Calculated properties

In3 Ti3 Zr2 [Immm] by r²SCAN => fastest spin-wave speed 36 km s⁻¹, magnon velocity (minimum) 21 km s⁻¹